PBEsol+DMFT run on Co2Si (Fm-3m), -2% equibiaxial strain in (001) finished: electronic heat capacity coefficient γ = 15.183 mJ/(mol K²)
PBEsol+DMFT run on Ti3Pd3Si2Ge (P-6) finished: electronic heat capacity coefficient γ = 7.803 mJ/(mol K²)